Simulation summary

DFT-PBEsol gives alpha-Ge3N4 a cell volume V of 348.3 Å³ and a number of formula units Z of 4.

r2SCAN+rVV10 predicts that Be2(BO3)(OH) (C2, monoclinic) has a unit cell volume of 146.9 Å³, a number of formula units Z of 2 and a volume per atom of 9.180 Å³.